First-principles data

[DFT (PBEsol)] CdIn5 (P4/mmm): bulk modulus = 46 GPa
[r2SCAN+U] CaGd₁₅O₄₈SiTi₁₅ (P1): bulk modulus = 185 GPa
[DFT (r2SCAN)] AlLa₄ (C2/m): bulk modulus = 28 GPa
[DFT (PBEsol)] AgK₅O₂Te (P4/mmm): bulk modulus = 24 GPa
[DFT (r2SCAN)] Au₄MgSnZn₂ (R3̄m): bulk modulus = 81 GPa
[DFT (r2SCAN)] C₂HfNp (R3̄m): bulk modulus = 190 GPa
[DFT (PBEsol)] Cu₂SbSc₅ (I4/mcm): bulk modulus = 80 GPa
[hybrid DFT (HSE06)] Pt₅SbZr (P4/mmm): bulk modulus = 198 GPa
[DFT (r2SCAN)] N₄V₃W (P6̄m2): bulk modulus = 364 GPa
[DFT (r2SCAN)] GaPd₃Sr₂Zn₄ (P4̄m2): bulk modulus = 74 GPa
[DFT (r2SCAN)] Ni₃P₄PtY₂ (P4̄m2): bulk modulus = 156 GPa
[MACE-MPA-0 (machine-learned potential)] Au8In2Bi (P-1) (remark: doubtful): bulk modulus = 85 GPa